Simulation summary

formula; symmetry; system; method; remark; result
SrCaCd2F8; I-4m2, no. 119; -; r²SCAN; -; "first-neighbor distance r(Cd–F) 2.36 Å; first-neighbor distance r(Ca–F) 2.37 Å; first-neighbor distance r(Sr–F) 2.45 Å"
K2MnZr2Se6; C2/m, no. 12; -; r2SCAN+rVV10; -; "hole effective mass along the b axis 1.6 m₀; hole effective mass along a 3.0 m₀"
GaZrTe; P4/nmm, no. 129; -; HSE; -; bandgap calculated with spin–orbit coupling (SOC) 0.00 eV
Ba3CdTa2O9; P-3m1, no. 164; oxygen monovacancy (V(O)), Wyckoff site 6i, x = 0.18, y = 0.82, z = 0.69; HSE; further charges may be stable; "(+2/0) defect level above the top of the valence band 3.41 eV; (+2/0) defect level below the bottom of the conduction band 1.69 eV"
Ba2CrN3; P-1; -; r²SCAN; -; "effective hole mass along a direction tilted 20° from the normal to the a–b plane 2.8 m₀; hole effective mass m_h* at 28° from the (100) normal 10 m₀; hole effective mass at 17° from the b axis 20 m₀"
Ag3In2SbSe6; P-3m1, no. 164; -; r²SCAN; -; "L* value 71; redness (a*) 0.00; CIELAB b* (+ yellow, − blue) -8; CIELAB chroma 8"
Ba3WO6; C2/m, no. 12; mobile electrons; r2SCAN + spin-orbit coupling; -; max. power factor/τ (Seebeck magnitude ≥ 100 μV/K, T = 300 K) 5.5 ×10¹⁰ W/(m K² s)
CuPtIrS4; Imma, no. 74; recoil-free γ-ray resonance absorption by iridium-193; r²SCAN; -; isomer shift (IS) at the Ir site relative to Ir metal -0.55 mm/s
TlIn4Br5; Immm, no. 71; -; GGA-PBEsol; -; cell volume per atom 34.4 Å³ per atom
CsAuSi2Cl6; Pa-3, no. 205; (100) facet; r²SCAN; -; E_vac − E_VBM 6.50 eV
Ti2Pd2AlSb; I-42d; O on Sb's site; r2SCAN with HSE06 band edges; further charges may be stable; "number of unpaired electrons per defect of charge 0 1; number of unpaired electrons per defect of charge -1 0.00; number of unpaired electrons per defect of charge -2 1"
CrZrN2; C2/m, no. 12; uud spin arrangement; HSE; -; net spin moment 0.20 μB/atom